DFT results

Sc5Pd2Ga5 (space group Immm); DFT (r2SCAN); unscreened Drude plasma frequency ħω_p: 2.70 eV; minimum unscreened plasma energy over polarizations: 2.47 eV; lowest-energy plasmon: 14.18 eV; αs (opaque sample): 45 %; visible light transmittance of a 10 nm film: 23 %; width of the hyperbolic region: 0.00 eV
MgWPd6 (space group P4/mmm); DFT (r2SCAN); unscreened Drude plasma frequency ħω_p: 2.40 eV; minimum unscreened plasma energy over polarizations: 1.73 eV; αs (opaque sample): 37 %; visible light transmittance of a 10 nm film: 12 %; absorptive part ε2 of the interband dielectric function averaged from 800 to 2500 nm: 47
Ba2Mg3ZnSn4 (space group P-4m2); DFT (r2SCAN); unscreened Drude plasma frequency ħω_p: 4.30 eV; minimum unscreened plasma energy over polarizations: 0.72 eV; lowest-energy plasmon: 11.15 eV; αs (opaque sample): 46 %; visible light transmittance of a 10 nm film: 19 %; width of the hyperbolic region: 0.84 eV
Sr3Ag2Sn7 (space group P2/m); DFT (r2SCAN); unscreened Drude plasma frequency ħω_p: 3.49 eV; minimum unscreened plasma energy over polarizations: 2.20 eV; lowest-energy plasmon: 11.98 eV; plasmonic quality factor −ε1/ε2 at 633 nm: 0.48; αs (opaque sample): 34 %; visible light transmittance of a 10 nm film: 28 %
CaMgPtGa (space group C2/m); DFT (r2SCAN); unscreened Drude plasma frequency ħω_p: 4.44 eV; minimum unscreened plasma energy over polarizations: 3.34 eV; lowest-energy plasmon: 12.06 eV; plasmonic quality factor −ε1/ε2 at 633 nm: 0.63; αs (opaque sample): 35 %; visible light transmittance of a 10 nm film: 34 %
LaNiCuIn2 (space group P4/nmm); DFT (r2SCAN); unscreened Drude plasma frequency ħω_p: 4.52 eV; minimum unscreened plasma energy over polarizations: 3.65 eV; lowest-energy plasmon: 11.75 eV; plasmonic quality factor −ε1/ε2 at 633 nm: 0.23; αs (opaque sample): 40 %; visible light transmittance of a 10 nm film: 31 %
ScHfSnC (space group P-3m1); DFT (r2SCAN); unscreened Drude plasma frequency ħω_p: 4.19 eV; minimum unscreened plasma energy over polarizations: 1.95 eV; lowest-energy plasmon: 15.81 eV; αs (opaque sample): 47 %; visible light transmittance of a 10 nm film: 26 %; width of the hyperbolic region: 0.00 eV
CaRhIrP2 (space group C2/m); DFT (r2SCAN); unscreened Drude plasma frequency ħω_p: 3.53 eV; minimum unscreened plasma energy over polarizations: 2.17 eV; lowest-energy plasmon: 19.39 eV; αs (opaque sample): 52 %; visible light transmittance of a 10 nm film: 36 %; width of the hyperbolic region: 0.00 eV
Zr2NiN (space group Cmcm); DFT (r2SCAN); unscreened Drude plasma frequency ħω_p: 4.50 eV; minimum unscreened plasma energy over polarizations: 2.08 eV; lowest-energy plasmon: 15.53 eV; plasmonic quality factor −ε1/ε2 at 633 nm: 0.15; αs (opaque sample): 41 %; visible light transmittance of a 10 nm film: 27 %
SnVSe2 (space group P-6m2); DFT (r2SCAN); unscreened Drude plasma frequency ħω_p: 3.94 eV; lowest-energy plasmon: 7.19 eV; αs (opaque sample): 48 %; visible light transmittance of a 10 nm film: 35 %; absorptive part ε2 of the interband dielectric function averaged from 800 to 2500 nm: 18
Sc5Mg2RhPt2 (space group P4/mbm); DFT (r2SCAN); unscreened Drude plasma frequency ħω_p: 2.53 eV; minimum unscreened plasma energy over polarizations: 2.12 eV; lowest-energy plasmon: 12.05 eV; plasmonic quality factor −ε1/ε2 at 633 nm: 0.13; αs (opaque sample): 42 %; visible light transmittance of a 10 nm film: 28 %
Ba2AgGa7 (space group P-4m2); DFT (r2SCAN); unscreened Drude plasma frequency ħω_p: 4.16 eV; minimum unscreened plasma energy over polarizations: 2.89 eV; lowest-energy plasmon: 11.74 eV; plasmonic quality factor −ε1/ε2 at 633 nm: 0.02; αs (opaque sample): 39 %; visible light transmittance of a 10 nm film: 20 %